Calculated properties

Crystal & Symmetry & Method & Result \\
\hline
Pd$_{3}$Au$_{2}$CuSn$_{2}$ & No. 25 & DFT (PBEsol) & conventional cell volume (8 atoms) 130.0 Å³ \\
PbBiO$_{2}$Cl & No. 63 & BLYP & conventional cell volume 440.0 Å³; number of formula units Z 4 \\
LiFeO2 & Fd-3m & hybrid DFT (HSE06) & conventional cell volume (64 atoms) 579.8 Å³ \\
BaTe$_{4}$O$_{9}$ & No. 15 & r2SCAN+D3 & conventional cell volume 1867 Å³; number of atoms in the cell 112 \\
ScPt$_{2}$Cd & No. 119 & hybrid DFT (HSE06) & conventional cell volume (8 atoms) 136.3 Å³; volume per atom 17.04 Å³ \\
RuAsN & No. 31 & MACE-MPA-0 (machine-learned potential) & conventional cell volume 77.57 Å³; number of atoms in the cell 6; volume per atom 12.93 Å³ \\
RbNiAsF$_{6}$ & No. 143 & PBEsol0 & conventional cell volume 150.9 Å³; number of atoms in the cell 9 \\
TlCr2Te4 & R-3m & r2SCAN+rVV10 & conventional cell volume (hexagonal axes, Z = 3) 569.7 Å³; volume per atom 27.13 Å³ \\